Computed values

When ordered K0.5Rb1.5GeAs2 (Cm, #8) is calculated with GGA-PBEsol (remark: doubtful), the me* is 0.97 m0. We ran EV93 on Zn3STe2 (Imm2, #44) and found that its me* is 0.17 m0.